Q: What does DD-RSH-CAM give for interstitial Au in zinc-blende InP (F-43m)?
A: The (1+/0) thermodynamic transition level below the conduction band edge is 0.00 eV.

Task: estimate the r2SCAN+rVV10 with HSE06 band edges result for a S-site vacancy (VS) in antimony trisulfide (P21/m, #11) (site 2e at 0.81 0.25 0.97) (remark: further charges may be stable; By its imaginary polar vibration the perfect crystal would distort at 0 K, and these numbers are for the undistorted form).
Answer: (2+/0) thermodynamic transition level below the conduction band edge 0.50 eV

Task: estimate the HSE06 result for Y vacancy in double perovskite Ba2YSbO6 (Fm-3m).
Answer: (3+/2+) thermodynamic transition level below the conduction band edge 5.06 eV and (2+/0) thermodynamic transition level below the conduction band edge 4.58 eV